{"compound": "AgPd2AuF8", "space_group": "P-1", "method": "r²SCAN+rVV10", "bulk elastic modulus [GPa]": 58}
{"compound": "CaMgAgGa", "space_group": "F-43m, No. 216", "method": "LDA", "remark": "doubtful: it includes the strain energy of another functional's geometry", "enthalpy of formation [eV atom⁻¹]": -0.31}
{"compound": "Rb2KRuF6", "space_group": "C2/m", "method": "HSE06", "computed band gap [eV]": 2.67}
{"compound": "Ba₃Sr₃Ge₄", "space_group": "Amm2, No. 38", "method": "r²SCAN", "magnetization M [Bohr magnetons per atom]": 0.00}
{"compound": "CdSiSb2", "space_group": "I-42d", "system": "holes", "method": "r²SCAN with spin–orbit coupling", "remark": "The undoped crystal's own electrons and holes change the coefficient by 10 μV/K or more up to 10¹⁹ per cm³ at 900 K, and the second set's often at heavier doping and lower temperature too. Those values hang on the gap, and on giving electrons and holes the same relaxation time. r2SCAN usually makes a gap too narrow. HSE06 gives these bands a gap of 0.84 eV", "Seebeck coefficient S at T = 600 K and doping concentration 1e+18 cm⁻³ [μV/K]": 458, "Seebeck coefficient S at T = 600 K and doping concentration 1e+19 cm⁻³ [μV/K]": 279, "Seebeck coefficient S at T = 600 K and doping concentration 1e+20 cm⁻³ [μV/K]": 140, "Seebeck coefficient S at T = 600 K and doping concentration 1e+21 cm⁻³ [μV/K]": 58}
{"compound": "MnPt6In", "space_group": "P4/mmm", "method": "r²SCAN", "number of 5p electrons per indium atom in filled states": 2.1, "occupied In 5p band center relative to the Fermi level [eV]": -4.79}
{"compound": "cubic RuTe₂(111) covered by hexagonal WB₂(0001)", "method": "r²SCAN+rVV10", "d_min (film–substrate) [Å]": 2.64, "interfacial dipole shift [eV]": 0.106}
{"compound": "LaTaO₄", "space_group": "I4₁/a, No. 88", "system": "pressurized to 20 GPa", "method": "r²SCAN+rVV10", "computed min. direct gap [eV]": 5.096}
{"compound": "NaSrTaS4", "space_group": "P21/m", "method": "r²SCAN+rVV10", "hole effective mass along b [m₀]": 0.67, "mh* (9° from a*) [m₀]": 3.6, "hole mass 9° off the c-axis [m₀]": 6.6}
{"compound": "Sr₂Cu₂CoO₂S₂", "space_group": "I4/mmm, No. 139", "method": "r²SCAN", "magnetization M [Bohr magnetons per atom]": 0.00}
{"compound": "In₃GaSe₄", "space_group": "P3m1, No. 156", "system": "uniaxially strained by -2.4% along [11-20]", "method": "rev-vdW-DF2", "mean atomic volume [Å³/atom]": 28.3}
{"compound": "Eu(OH)Br", "space_group": "C2/m, No. 12", "method": "HSE06", "computed band gap [eV]": 2.37}
{"compound": "RhSbAs", "space_group": "P2₁/c, No. 14", "system": "conduction electrons", "method": "r²SCAN with spin–orbit coupling", "remark": "The undoped crystal's own electrons and holes change the coefficient by 10 μV/K or more up to 10¹⁹ per cm³ at 600 K and up to 10²⁰ at 900 K, and the second set's often at heavier doping and lower temperature too. Those values, of which some even have their sign reversed, hang on the gap, and on giving electrons and holes the same relaxation time. r2SCAN usually makes a gap too narrow. HSE06 gives these bands a gap of 0.59 eV", "Seebeck coefficient S at T = 900 K and doping concentration 1e+18 cm⁻³ [μV/K]": 31, "Seebeck coefficient S at T = 900 K and doping concentration 1e+19 cm⁻³ [μV/K]": -53, "Seebeck coefficient S at T = 900 K and doping concentration 1e+20 cm⁻³ [μV/K]": -277, "Seebeck coefficient S at T = 900 K and doping concentration 1e+21 cm⁻³ [μV/K]": -153}
{"compound": "Rb₂Tl₃NpS₆", "space_group": "C2/m, No. 12", "method": "r²SCAN shifted to the HSE06 gap with spin–orbit coupling", "refractive index extrapolated to infinite wavelength": 2.66, "ε_inf": 7.07, "index of refraction n for 589 nm light": 2.96, "Δn (long-wavelength limit)": 0.386, "Δn at 589 nm": 0.397, "optical absorption edge at 1 μm⁻¹ (direct transitions only) [eV]": 1.64}
{"compound": "Ti₄GaAs", "space_group": "P-6m2, No. 187", "method": "r²SCAN", "mean atomic volume [Å³/atom]": 15.6}
{"compound": "zinc-blende GaAs", "space_group": "F-43m", "system": "Pb on Ga's site, in the growth that favours it most", "method": "r²SCAN with HSE06 band edges", "formation energy (charge +1, Fermi level at VBM) [eV]": 0.29, "formation energy (charge 0, Fermi level at VBM) [eV]": 1.48, "formation energy (charge -1, Fermi level at VBM) [eV]": 2.96}